PBE predicts that Ga2In2SbP3 in Cmm2 has a unit cell volume of 412.6 Å³, a number of formula units Z of 2 and a volume per atom of 25.79 Å³.
PBE predicts that SiGe in Imm2 has a unit cell volume of 438.8 Å³ and a number of formula units Z of 10.
PET-OMat-S (machine-learned potential) gives AgPd5P in P4/mmm a unit cell volume of 109.4 Å³, a number of formula units Z of 1 and a volume per atom of 15.63 Å³.
PET-OMat-S (machine-learned potential) predicts that CdCu2GeSeSTe2 in Cm has a unit cell volume of 409.5 Å³ and a number of atoms in the cell of 16.
revPBE predicts that VAgK2S4 in Fddd has a unit cell volume (Z = 8) of 1877 Å³ and a volume per atom of 29.32 Å³.
PBEsol gives NiCo5PdMn in Amm2 a unit cell volume (Z = 2) of 180.3 Å³ and a volume per atom of 11.27 Å³.
r2SCAN gives B3 BeSe a unit cell volume of 137.9 Å³ and a number of atoms in the cell of 8.
r2SCAN predicts that NbTi2Hf3N6 in C2/m has a unit cell volume of 259.7 Å³, a number of formula units Z of 2 and a volume per atom of 10.82 Å³.